First-principles data

HSE03 run on ZrIrCu (Cmcm, No. 63), (100) surface plane, 4.2 Å thick film finished: theoretical VBM–CBM gap = 0.00 eV